Within DFT (PBE), matlockite-type BaClF (P4/nmm) is found to have a unit-cell volume (6 atoms) of 143.9 Å³.
Within hybrid DFT (HSE06), ZnBa₂NSb (P2₁/m) is found to have a volume of the conventional unit cell of 287.8 Å³, a number of atoms in the cell of 10 and a volume per atom of 28.78 Å³.
Within DFT (PBE), B1 CaS is found to have a conventional cell volume (Z = 4) of 186.2 Å³.
Within WC, Ga₇P₂As₃Sb₂ (Cm) is found to have a unit-cell volume of 665.0 Å³, a number of atoms in the cell of 28 and a volume per atom of 23.75 Å³.
Within r2SCAN+U, V₃KO₅ (P1) is found to have a volume of the conventional unit cell (18 atoms) of 215.6 Å³ and a volume per atom of 11.98 Å³.
Pb₂O₃ (P2₁/c) was studied in BLYP, where its unit cell volume (Z = 4) equals 344.2 Å³.
ReK₂Cl₂F₄ (P1̄) was studied in DFT (r2SCAN), where its unit cell volume equals 366.8 Å³, its number of formula units Z equals 2 and its volume per atom equals 20.38 Å³.
TiGeMoO₆ (Pmn2₁) was studied in r2SCAN+U, where its volume of the unit cell equals 187.2 Å³ and its number of atoms in the cell equals 18.
Within DFT (PBEsol), RbVOBr4 (C2) is found to have a volume of the conventional unit cell of 397.3 Å³ and a number of formula units Z of 2.
AgMg2GaTe4 (I-4) was studied in hybrid DFT (HSE06), where its conventional cell volume equals 517.1 Å³ and its number of atoms in the cell equals 16.
BiPb₃Pd₅CoSe₄ (P1) was studied in DFT (r2SCAN), where its cell volume (Z = 1) equals 308.6 Å³.
Within PET-OMat-S+D3(BJ) (machine-learned potential), Zn₅CdSe₆ (P3m1) is found to have a unit cell volume (12 atoms) of 283.5 Å³.